Calculated properties

[MACE-MPA-0+D3(BJ) (machine-learned potential)] Ag₂ZnTiS₃Te (space group Cm): unit cell volume = 371.6 Å³, number of formula units Z = 2
[r2SCAN+D4] 2H-MoSe₂: cell volume (Z = 2) = 126.3 Å³, volume per atom = 21.05 Å³